Crystal	Symmetry	Case	Functional	Remark	Result
AlBa2LiS4	P2_1/m	holes	r2SCAN with spin–orbit coupling	-	S (900 K, doping 1e+18 cm⁻³) 712 uV/K; S (900 K, doping 1e+19 cm⁻³) 513 uV/K; S (900 K, doping 1e+20 cm⁻³) 317 uV/K; S (900 K, doping 1e+21 cm⁻³) 136 uV/K
Ga2O3 (gallium(III) oxide)	Pbcn	electrons in the conduction band	HSE06 with spin–orbit coupling	-	S (900 K, doping 1e+18 cm⁻³) -457 uV/K; S (900 K, doping 1e+19 cm⁻³) -263 uV/K; S (900 K, doping 1e+20 cm⁻³) -100 uV/K
ordered Hf0.5Ti0.5O2	I4_1/a	electrons in the conduction band	HSE06 with spin–orbit coupling	-	S (900 K, doping 1e+18 cm⁻³) -843 uV/K; S (900 K, doping 1e+19 cm⁻³) -645 uV/K; S (900 K, doping 1e+20 cm⁻³) -446 uV/K; S (900 K, doping 1e+21 cm⁻³) -249 uV/K
Sb4Se3	R-3m	electrons in the conduction band	HSE06 with spin–orbit coupling	-	S (900 K, doping 1e+18 cm⁻³) 0 uV/K; S (900 K, doping 1e+19 cm⁻³) -13 uV/K; S (900 K, doping 1e+20 cm⁻³) -115 uV/K; S (900 K, doping 1e+21 cm⁻³) -75 uV/K
SiAsS3	C2/m	electrons	r2SCAN with spin–orbit coupling	-	S (900 K, doping 1e+18 cm⁻³) -758 uV/K; S (900 K, doping 1e+19 cm⁻³) -560 uV/K; S (900 K, doping 1e+20 cm⁻³) -364 uV/K; S (900 K, doping 1e+21 cm⁻³) -188 uV/K
ZnV2O6 (zinc metavanadate)	P-1	holes	HSE06 with spin–orbit coupling	-	S (900 K, doping 1e+18 cm⁻³) 801 uV/K; S (900 K, doping 1e+19 cm⁻³) 603 uV/K; S (900 K, doping 1e+20 cm⁻³) 405 uV/K; S (900 K, doping 1e+21 cm⁻³) 209 uV/K
Pb2Mg2Ba	P4/nmm	holes	HSE06 with spin–orbit coupling	-	S (900 K, doping 1e+18 cm⁻³) -45 uV/K; S (900 K, doping 1e+19 cm⁻³) -45 uV/K; S (900 K, doping 1e+20 cm⁻³) -48 uV/K; S (900 K, doping 1e+21 cm⁻³) -58 uV/K
Cs2PSe5	P-1	electrons in the conduction band	r2SCAN with spin–orbit coupling	-	S (900 K, doping 1e+18 cm⁻³) -677 uV/K; S (900 K, doping 1e+19 cm⁻³) -479 uV/K; S (900 K, doping 1e+20 cm⁻³) -280 uV/K; S (900 K, doping 1e+21 cm⁻³) -78 uV/K
LiLa4CuO8	Cmmm	holes	r2SCAN with spin–orbit coupling	The undoped crystal's own electrons and holes change the coefficient by 10 μV/K or more up to 10¹⁹ per cm³ at 900 K, and the second set's often at heavier doping and lower temperature too. Those values hang on the gap, and on giving electrons and holes the same relaxation time. r2SCAN usually makes a gap too narrow. HSE06 gives these bands a gap of 2.64 eV	S (900 K, doping 1e+18 cm⁻³) 317 uV/K; S (900 K, doping 1e+19 cm⁻³) 555 uV/K; S (900 K, doping 1e+20 cm⁻³) 369 uV/K; S (900 K, doping 1e+21 cm⁻³) 170 uV/K
BaNaP	P-62m	holes	HSE06 with spin–orbit coupling	-	S (900 K, doping 1e+18 cm⁻³) 649 uV/K; S (900 K, doping 1e+19 cm⁻³) 452 uV/K; S (900 K, doping 1e+20 cm⁻³) 272 uV/K; S (900 K, doping 1e+21 cm⁻³) 153 uV/K
ScSiTe3	P-31m	holes	r2SCAN with spin–orbit coupling	The undoped crystal's own electrons and holes change the coefficient by 10 μV/K or more up to 10¹⁸ per cm³ at 600 K and up to 10¹⁹ at 900 K, and the second set's often at heavier doping and lower temperature too. Those values hang on the gap, and on giving electrons and holes the same relaxation time. r2SCAN usually makes a gap too narrow. HSE06 gives these bands a gap of 0.97 eV	S (900 K, doping 1e+18 cm⁻³) 127 uV/K; S (900 K, doping 1e+19 cm⁻³) 334 uV/K; S (900 K, doping 1e+20 cm⁻³) 232 uV/K; S (900 K, doping 1e+21 cm⁻³) 86 uV/K
MgCrO4 (magnesium chromate)	C2/m	holes	r2SCAN with spin–orbit coupling	The holes are so heavy that they may hop rather than move in bands, which the calculation assumes	S (900 K, doping 1e+18 cm⁻³) 836 uV/K; S (900 K, doping 1e+19 cm⁻³) 638 uV/K; S (900 K, doping 1e+20 cm⁻³) 440 uV/K; S (900 K, doping 1e+21 cm⁻³) 241 uV/K
Li2C2O4 (lithium oxalate)	P2_1/c	electrons in the conduction band	r2SCAN with spin–orbit coupling	-	S (900 K, doping 1e+18 cm⁻³) -812 uV/K; S (900 K, doping 1e+19 cm⁻³) -613 uV/K; S (900 K, doping 1e+20 cm⁻³) -415 uV/K; S (900 K, doping 1e+21 cm⁻³) -218 uV/K
AlMg14CuO16	Pmmm	holes	r2SCAN with spin–orbit coupling	The undoped crystal's own electrons and holes change the coefficient by 10 μV/K or more up to 10¹⁸ per cm³ at 900 K, and the second set's often at heavier doping and lower temperature too. Those values hang on the gap, and on giving electrons and holes the same relaxation time. r2SCAN usually makes a gap too narrow. HSE06 gives these bands a gap of 2.64 eV	S (900 K, doping 1e+18 cm⁻³) 661 uV/K; S (900 K, doping 1e+19 cm⁻³) 548 uV/K; S (900 K, doping 1e+20 cm⁻³) 350 uV/K; S (900 K, doping 1e+21 cm⁻³) 141 uV/K
Zr4YLa3O14	R-3m	electrons in the conduction band	HSE06 with spin–orbit coupling	-	S (900 K, doping 1e+18 cm⁻³) -613 uV/K; S (900 K, doping 1e+19 cm⁻³) -416 uV/K; S (900 K, doping 1e+20 cm⁻³) -224 uV/K; S (900 K, doping 1e+21 cm⁻³) -64 uV/K
MoYN3	Ama2	holes	HSE06 with spin–orbit coupling	-	S (900 K, doping 1e+18 cm⁻³) 782 uV/K; S (900 K, doping 1e+19 cm⁻³) 584 uV/K; S (900 K, doping 1e+20 cm⁻³) 386 uV/K; S (900 K, doping 1e+21 cm⁻³) 188 uV/K